DFT results

Cd4SeS3 [R3m], interstitial S by r2SCAN+rVV10 with HSE06 band edges => (0/1+) defect level above the top of the valence band 0.25 eV, (0/1+) defect level below the bottom of the conduction band 1.46 eV
C17H10AgF5N4O2 [P-1, no. 2], N-site vacancy by DD-RSH-CAM => (0/1+) defect level above the top of the valence band 0.77 eV, (0/1+) defect level below the bottom of the conduction band 3.83 eV, (1-/0) defect level above the top of the valence band 2.95 eV, (1-/0) defect level below the bottom of the conduction band 1.65 eV
alpha-trisilicon tetranitride [P31c, no. 159], Mg substituting for Si, site 6c at 0.09 0.83 0.29 by HSE06 (remark: further charges may be stable) => (2-/1-) defect level above the top of the valence band 1.52 eV, (2-/1-) defect level below the bottom of the conduction band 4.62 eV
NiYSb [F-43m, no. 216], interstitial H by r2SCAN with HSE06 band edges (remark: further charges may be stable) => (1-/1+) defect level above the top of the valence band 0.38 eV, (1-/1+) defect level below the bottom of the conduction band 0.07 eV
Ga3AgAs2Se2 [P-4m2, no. 115], O substituting for As by r2SCAN with HSE06 band edges => (0/1+) defect level above the top of the valence band 0.71 eV, (0/1+) defect level below the bottom of the conduction band 0.23 eV
BeCd2O3 [Cmc21, no. 36], Cd-site vacancy by HSE06 => (1-/2+) defect level above the top of the valence band 0.84 eV, (1-/2+) defect level below the bottom of the conduction band 1.31 eV, (2-/1-) defect level above the top of the valence band 1.07 eV, (2-/1-) defect level below the bottom of the conduction band 1.08 eV
monoclinic cobalt diarsenide, Se substituting for As, site 4e at 0.35 0.63 0.13 by HSE06 => (0/1+) defect level above the top of the valence band 0.28 eV, (0/1+) defect level below the bottom of the conduction band 0.00 eV
PdBaTeO6 [P312, no. 149], Ba-site vacancy by r2SCAN with HSE06 band edges => (2-/1-) defect level above the top of the valence band 0.94 eV, (2-/1-) defect level below the bottom of the conduction band 2.38 eV
2H-tungsten(IV) sulfide [P63/mmc, no. 194], W-site vacancy paired with Nb substituting for W by r2SCAN => (2-/1-) defect level above the top of the valence band 0.52 eV
Sr5CaAl2O8F2 [Fmm2], F vacancy by r2SCAN with HSE06 band edges => (0/1+) defect level above the top of the valence band 3.49 eV, (0/1+) defect level below the bottom of the conduction band 2.50 eV, (1-/0) defect level above the top of the valence band 4.82 eV, (1-/0) defect level below the bottom of the conduction band 1.18 eV
quartz-type germanium(IV) oxide, B substituting for Ge by r2SCAN => (1-/0) defect level above the top of the valence band 1.17 eV
ullmannite-type IrSbSe, N substituting for Se by r2SCAN with HSE06 band edges => (1+/3+) defect level above the top of the valence band 0.12 eV, (1+/3+) defect level below the bottom of the conduction band 1.78 eV, (0/1+) defect level above the top of the valence band 0.41 eV, (0/1+) defect level below the bottom of the conduction band 1.49 eV, (1-/0) defect level above the top of the valence band 0.69 eV, (1-/0) defect level below the bottom of the conduction band 1.21 eV
ScCuS2 [P3m1, no. 156], interstitial S by r2SCAN with HSE06 band edges (remark: further charges may be stable) => (2-/0) defect level above the top of the valence band 1.63 eV, (2-/0) defect level below the bottom of the conduction band 0.26 eV
YScO4 [Cm, no. 8], C substituting for O, site 2a at 0.78 0 0.66 by r2SCAN with HSE06 band edges => (0/2+) defect level above the top of the valence band 2.97 eV, (0/2+) defect level below the bottom of the conduction band 2.48 eV, (1-/0) defect level above the top of the valence band 3.75 eV, (1-/0) defect level below the bottom of the conduction band 1.70 eV, (2-/1-) defect level above the top of the valence band 3.93 eV, (2-/1-) defect level below the bottom of the conduction band 1.52 eV
calcium carbodiimide [R-3m, no. 166], Si substituting for N by HSE06 (remark: further charges may be stable) => (1+/3+) defect level above the top of the valence band 1.63 eV, (1+/3+) defect level below the bottom of the conduction band 3.19 eV, (0/1+) defect level above the top of the valence band 2.09 eV, (0/1+) defect level below the bottom of the conduction band 2.73 eV, (1-/0) defect level above the top of the valence band 2.69 eV, (1-/0) defect level below the bottom of the conduction band 2.13 eV
YIn3S6 [P21/m], Fe on In's site, site 2e at 0.98 0.25 0.7 by HSE06 => (0/3+) defect level above the top of the valence band 0.33 eV, (0/3+) defect level below the bottom of the conduction band 1.64 eV
CdHgMg2S4 [I-42m, no. 121], S-site vacancy by HSE06 (remark: further charges may be stable) => (0/2+) defect level above the top of the valence band 1.41 eV, (0/2+) defect level below the bottom of the conduction band 1.18 eV
normal spinel magnesium aluminium oxide, interstitial H by r2SCAN with HSE06 band edges => (1-/1+) defect level above the top of the valence band 5.07 eV, (1-/1+) defect level below the bottom of the conduction band 2.11 eV
Al3GaP4 [P-43m, no. 215], Si substituting for Al by r2SCAN with HSE06 band edges => (0/1+) defect level above the top of the valence band 2.15 eV, (0/1+) defect level below the bottom of the conduction band 0.16 eV
Zn2TeSe [Cm], Ni on Zn's site, site 2a at 0.24 0 0.75 by r2SCAN+rVV10 with HSE06 band edges => (1-/0) defect level above the top of the valence band 1.21 eV, (1-/0) defect level below the bottom of the conduction band 0.90 eV
inverse spinel dizinc stannate [Imma, no. 74], interstitial H by r2SCAN with HSE06 band edges => (0/1+) defect level above the top of the valence band 2.79 eV, (0/1+) defect level below the bottom of the conduction band 0.03 eV
non-crystalline In40O60, interstitial N, mean over sites by r2SCAN (remark: the same calculation in HSE06 failed its lab check; a learned potential made the glass) => (3-/1-) defect level above the top of the valence band 1.78 eV
PdTa2S6 [C2/m, no. 12], S-site vacancy, site 4i at 0.34 0 0.46 by HSE06 (remark: further charges may be stable) => (1+/2+) defect level above the top of the valence band 0.23 eV, (1+/2+) defect level below the bottom of the conduction band 0.07 eV, (0/1+) defect level above the top of the valence band 0.29 eV, (0/1+) defect level below the bottom of the conduction band 0.02 eV
ZnCaSi2O6 clinopyroxene, P substituting for Si by r2SCAN with HSE06 band edges => (1-/1+) defect level above the top of the valence band 4.64 eV, (1-/1+) defect level below the bottom of the conduction band 1.53 eV
double perovskite WCaSr2O6 [P21/c, no. 14], O-site vacancy, site 4e at 0.27 0.73 0.45 by r2SCAN with HSE06 band edges (remark: further charges may be stable) => (1+/2+) defect level above the top of the valence band 3.57 eV, (1+/2+) defect level below the bottom of the conduction band 1.06 eV, (0/1+) defect level above the top of the valence band 4.20 eV, (0/1+) defect level below the bottom of the conduction band 0.43 eV
divanadium pentoxide [Cc, no. 9], Cl substituting for O, site 4a at 0.52 0.16 0.02 by HSE06 => (0/1+) defect level above the top of the valence band 1.68 eV, (0/1+) defect level below the bottom of the conduction band 1.29 eV
10H-zinc monosulfide, Zn-site vacancy, site 2b at 1/3 2/3 0.1 by HSE06 => (0/2+) defect level above the top of the valence band 0.74 eV, (0/2+) defect level below the bottom of the conduction band 2.65 eV, (1-/0) defect level above the top of the valence band 0.86 eV, (1-/0) defect level below the bottom of the conduction band 2.52 eV, (2-/1-) defect level above the top of the valence band 1.04 eV, (2-/1-) defect level below the bottom of the conduction band 2.34 eV
CuPt-ordered AlGaAs2, As-site vacancy, site 3a at 0 0 0.62 by HSE06 (remark: further charges may be stable) => (1+/3+) defect level above the top of the valence band 0.25 eV, (1+/3+) defect level below the bottom of the conduction band 1.46 eV, (1-/1+) defect level above the top of the valence band 0.85 eV, (1-/1+) defect level below the bottom of the conduction band 0.87 eV, (3-/1-) defect level above the top of the valence band 1.63 eV, (3-/1-) defect level below the bottom of the conduction band 0.09 eV
SrCuScSe2S [Cmcm], Sr vacancy by DD-RSH-CAM (remark: further charges may be stable) => (2-/1-) defect level above the top of the valence band 0.40 eV, (2-/1-) defect level below the bottom of the conduction band 1.62 eV
anatase titanium(IV) oxide [I41/amd, no. 141], Y substituting for Ti paired with Al substituting for Ti by r2SCAN => (2-/0) defect level above the top of the valence band 0.47 eV
smithsonite (ZnCO3) [R-3c], interstitial H by r2SCAN with HSE06 band edges => (1-/1+) defect level above the top of the valence band 3.23 eV, (1-/1+) defect level below the bottom of the conduction band 2.60 eV
zinc-blende ZnSe [F-43m], W on Zn's site by DD-RSH-CAM => (1+/2+) defect level above the top of the valence band 1.41 eV, (1+/2+) defect level below the bottom of the conduction band 1.65 eV